Simulation summary

crystal, space group, system, method, result
InAl3BP5, R3m, on the lattice of InAl3BAs5, r2SCAN, strong-absorption edge at α = 10 × 10⁴ cm⁻¹ 2.538 eV; 589 nm reflectivity 30.32 %; index of refraction at 589 nm 3.445; imaginary part of the refractive index at 589 nm 0.139; index of refraction at 193 nm 1.416; imaginary part of the refractive index at 193 nm 2.642
cubic PbZrSe3, No. 221, -, SCAN+rVV10, strong-absorption edge at α = 10 × 10⁴ cm⁻¹ 1.248 eV; 589 nm reflectivity 49.40 %; index of refraction at 589 nm 3.502; imaginary part of the refractive index at 589 nm 2.723; index of refraction at 193 nm 1.177; imaginary part of the refractive index at 193 nm 1.433
rhombohedral CaNiF6, No. 148, -, PBEsol, strong-absorption edge at α = 10 × 10⁴ cm⁻¹ 2.595 eV; imaginary part of the refractive index at 589 nm 0.153; index of refraction at 193 nm 0.679; imaginary part of the refractive index at 193 nm 0.016
rhombohedral NaBe2Zn2P3, No. 160, R3m order with 67% unlike pairs, PBE0-1/3, strong-absorption edge at α = 10 × 10⁴ cm⁻¹ 3.837 eV; 589 nm reflectivity 22.54 %; index of refraction at 589 nm 2.808; imaginary part of the refractive index at 589 nm 0.000; index of refraction at 193 nm 3.338; imaginary part of the refractive index at 193 nm 2.547